{"compound": "Ca2MgPd4As3", "space_group": "P-4m2, tetragonal", "method": "r2SCAN", "Ca 3d contribution to N(EF) in states per eV per Ca atom": 0.31, "Pd 4d contribution to N(EF) in states per eV per Pd atom": 0.40, "As 4s contribution to N(EF) in states per eV per As atom": 0.038, "As 4p contribution to N(EF) in states per eV per As atom": 0.55}